Simulation summary

- BaPdGe2 [Cmcm, no. 63]: DFT-r2SCAN enthalpy of formation -0.65 eV per atom
- URuB4 (010) [Cmmm, no. 65], 4.7 Å thick film: LDA+SOC (remark: doubtful: it includes the strain energy of another functional's geometry) γ_surf 3.36 J m-2
- Fm-3m Al (110)/Cc Cu2SnS3 (010) interface: r2SCAN+rVV10 (remark: this method failed a lab check: work of separation) work of interfacial separation 1.51 J m-2
- SrCa2YbSb2O [I4mm, no. 107]: r2SCAN+rVV10 colour parameter L* 61, CIE a* 0.00, CIELAB b* (+ yellow, − blue) -5, C* value in CIELAB color space 5
- La3Zn4Ga4 [Immm, no. 71]: DFT-r2SCAN (remark: metallic, and in good metals electrons carry most of the heat) B/G 1.68, longitudinal speed of sound 4.43 km s⁻¹, transverse acoustic velocity 2.55 km s⁻¹, Debye sound velocity vD 2.84 km s⁻¹, Debye temperature 302 K, minimum lattice contribution to the thermal conductivity 0.68 W m⁻¹ K⁻¹
- Li2AlCrO4 [P2/m]: r2SCAN+U hydrostatic pressure coefficient of the energy gap 8.1 meV/GPa, calculated volume deformation potential of the band gap aV -1.15 eV, calculated aV (lowest direct gap) -1.64 eV, normalized volume derivative of the magnetic moment, (V/M)(dM/dV) 0.14, bulk modulus B 143 GPa
- C2/m MgV2O6 (001)/Fd-3m Si (111) interface, fit 3: r2SCAN+rVV10 minimum distance across the interface d_min 1.72 Å
- MgFe3P2 [C2/m, no. 12]: DFT-r2SCAN enthalpy of formation -0.37 eV per atom
- Sc4AsS3 [R-3m, no. 166]: r2SCAN+rVV10 density 4.00 g/cm³, formation energy ΔEcp relative to the most competing phases 14 meV atom⁻¹, cohesive energy per atom 5.67 eV per atom, DOS at EF 0.45 per eV per atom
- Mn4Co5 [I4/mmm, no. 139]: PBEsol+DMFT largest persistent d-electron local moment in the paramagnet 2.734 μ_B, maximum equal-time d-shell moment 3.125 μ_B
- Sc3AlN4 [Cmmm, no. 65]: DFT-HSE06 enthalpy of formation -1.85 eV per atom
- Sc3Zn3Al2 [Cmcm, no. 63]: DFT-r2SCAN worst-axis resistivity scaling figure of merit ρ0 × λ 22.1 ×10⁻¹⁶ Ω m², current spin polarization 7 %
- La4N2S3 [C2/m, no. 12], conduction electrons: r2SCAN+SOC thermopower S with 1e+18 carriers/cm³ at 300 K -558 μV K⁻¹, thermopower S with 1e+19 carriers/cm³ at 300 K -362 μV K⁻¹, thermopower S with 1e+20 carriers/cm³ at 300 K -176 μV K⁻¹, thermopower S with 1e+21 carriers/cm³ at 300 K -30 μV K⁻¹
- RhPt2AlGa [Cmmm], +2.4% biaxial strain in the (100) plane: DFT-PBEsol DOS near EF (about ±0.2 eV) 0.303 states/eV per atom, energy relative to the unstrained structure 14.85 meV atom⁻¹, direction-averaged in-plane stress σip (positive for tension) 6.790 GPa
- CaY(BO3)2 [R-3, no. 148]: DFT-r2SCAN volume per atom 12.3 Å3/atom
- Sr2CoInO5 [Cmc21, no. 36]: r2SCAN+U (remark: without LO-TO splitting) maximum zone-center phonon frequency (no LO-TO splitting) 706 cm⁻¹
- K2S2O5 [P21/m]: DFT-PBEsol static εr 6.3
- Hf3CBi2 [Immm]: r2SCAN+rVV10 interlayer spacing in the crystal 9.30 Å, closest atomic contact between neighboring layers 4.03 Å
- La3Pd3Al [Cmcm, no. 63]: DFT-r2SCAN La 5d partial density of states at the Fermi level per eV per La atom 1.02, La 4f partial density of states at the Fermi level per eV per La atom 0.095, Pd 4d partial density of states at the Fermi level per eV per Pd atom 0.20, Al 3p partial density of states at the Fermi level per eV per Al atom 0.94
- Hf5P6 [C2/m]: DFT-r2SCAN Hf 5d partial density of states at the Fermi level per eV per Hf atom 0.44, P 3p partial density of states at the Fermi level per eV per P atom 0.12
- La2GeTaN5 [Cmc21]: DFT-HSE06 calculated band-gap energy 1.46 eV
- U2N2Po [I4/mmm, no. 139]: DFT-HSE06 calculated band gap in one spin channel 1.92 eV
- RuAl6 [Cmcm], Mg substituting for Ru, 1 in 4: SOGGA11 DOS near EF (about ±0.4 eV) 0.377 states/eV per atom
- K2Sc2P2O [I4/mmm, no. 139]: DFT-r2SCAN magnitude of the Sc quadrupole coupling constant 15.5 MHz, highest pure quadrupole resonance frequency of scandium 3.09 MHz, principal EFG component Vzz at the P site -0.45 ×10²¹ V/m², EFG asymmetry parameter η at the P site 0.00, principal EFG component Vzz at the O site -1.51 ×10²¹ V/m², EFG asymmetry parameter η at the O site 0.00